Calculated properties

crystal, space group, method, remark, result
LiCoRhSb (lithium cobalt rhodium antimonide), P4/nmm, r²SCAN, -, volume of the unit cell 109.0 Å³; number of atoms in the cell 8
PbSnI4 (lead tin iodide), R-3m, r2SCAN+rVV10, -, volume of the unit cell (hexagonal axes) 749.3 Å³; number of formula units Z 3
Fe-Ru-Pt compound FeRuPt4, Cmmm, HSEsol, doubtful, volume of the unit cell (12 atoms) 170.1 Å³
AuK2Rb2Br2Cl, P2/m, BEEF-vdW, -, volume of the unit cell 329.0 Å³; number of formula units Z 1
Pt-Pd compound Pt3Pd, P63/mmc, EAM (force field), -, volume of the unit cell (Z = 2) 120.5 Å³
Pd2Ag5Au2, P-1, r²SCAN, -, volume of the unit cell 150.4 Å³; number of formula units Z 1
CaLi4Se2I2, P4/mmm, MACE-MPA-0 (machine-learned potential), -, volume of the unit cell 247.6 Å³; number of formula units Z 1
Cu4TeSe5, I4/m, MACE-MPA-0 (machine-learned potential), -, volume of the unit cell 379.6 Å³; number of formula units Z 2
Pt2NiSi3 (platinum nickel silicide), R3m, GGA-PBEsol, -, "volume of the unit cell (hexagonal axes, 18 atoms) 273.8 Å³; volume per atom 15.21 Å³"
B4AsP3, P-43m, r²SCAN, -, volume of the unit cell (8 atoms) 97.00 Å³; volume per atom 12.12 Å³
CsICl2 (cesium dichloroiodide), R-3m, r²SCAN, -, volume of the unit cell (hexagonal axes) 435.2 Å³; number of atoms in the cell 12; volume per atom 36.27 Å³
h-BN, P63/mmc, r2SCAN+rVV10, -, volume of the unit cell 35.03 Å³; number of atoms in the cell 4
IrPdNi2Si2 (iridium palladium nickel silicide), P4mm, SevenNet-l3i5 (machine-learned potential), -, volume of the unit cell 76.19 Å³; number of formula units Z 1; volume per atom 12.70 Å³
Hf2S3Se, Pm, PET-OMAD-S+D3(BJ) (machine-learned potential), -, volume of the unit cell 250.1 Å³; number of formula units Z 2
SrCaHgP2, Cmc21, GGA-PBEsol, -, volume of the unit cell 479.6 Å³; number of formula units Z 4; volume per atom 23.98 Å³
In2Sb (indium antimonide), P-3m1, GGA-PBEsol, -, volume of the unit cell (Z = 1) 84.30 Å³
MoTcCl7 (molybdenum technetium chloride), C2/m, r2SCAN+rVV10, -, volume of the unit cell (36 atoms) 853.6 Å³
Co2ZnSi (cobalt zinc silicide), Fm-3m, r²SCAN, -, volume of the unit cell 173.1 Å³; number of atoms in the cell 16
Na2Te (sodium telluride), P4/nmm, HSE, -, volume of the unit cell (6 atoms) 179.6 Å³; volume per atom 29.93 Å³
Ta2N3 (tantalum nitride), Cmcm, r²SCAN, -, volume of the unit cell (Z = 4) 209.2 Å³
CdZn3S4, P3m1, r²SCAN, -, volume of the unit cell 167.4 Å³; number of formula units Z 1
Pt2Ir2Ca4C3N, Fmmm, r²SCAN, -, volume of the unit cell 834.1 Å³; number of formula units Z 4; volume per atom 17.38 Å³
γ-H4NBr, P4/nmm, HSE06+D3, -, volume of the unit cell 134.5 Å³; number of formula units Z 2
Nb5Se3S, Cm, optPBE-vdW, -, volume of the unit cell (18 atoms) 338.3 Å³